Crystal & Symmetry & Theory & Result \\
\hline
tetragonal As4 Mg1 & P4₁2₁2, #92 & r2SCAN & effective mass of electrons in the (001) plane 1.4 m0; electron effective mass along the c axis 1.3 m0 \\
triclinic cupric molybdate (CuMoO₄) & P-1, #2 & r2SCAN & m_e* at 25° from b 2.6 m0; electron effective mass m_e* at 19° from a 16 m0; electron effective mass in a direction tilted 6 degrees from the perpendicular to the ab plane 33 m0 \\
monoclinic Cu1 Pa2 S6 Tl2 & C2/m, #12 & r²SCAN+rVV10 & effective electron mass in the b direction 3.7 m0; electron effective mass m_e* at 5° from a 5.0 m0; electron effective mass in a direction tilted 5 degrees from the perpendicular to the ab plane 8.6 m0 \\
trigonal Ga1 S3 Si1 & P-31m, #162 & r²SCAN+rVV10 & effective mass of electrons in the (001) plane 0.59 m0; electron effective mass along the c axis 0.78 m0 \\
orthorhombic Cu2 K3 O4 & Cmcm, #63 & r2SCAN & electron effective mass along the c axis 1.1 m0; m_e* along a 1.9 m0 \\
trigonal Cl2 F6 K3 Ta1 & P-3m1, #164 & r2SCAN & electron effective mass along the c axis 5.1 m0 \\
monoclinic Ge1 Na2 Rb2 S4 & C2/c, #15 & r²SCAN+rVV10 & electron effective mass m_e* at 5° from a 0.33 m0; electron effective mass in a direction tilted 5 degrees from the perpendicular to the ab plane 0.45 m0; effective electron mass in the b direction 0.52 m0 \\
rhombohedral Ag1 Cl6 Mn2 Na1 & R3, #146 & r²SCAN+U & effective mass of electrons in the (001) plane 0.39 m0; electron effective mass along the c axis 0.46 m0 \\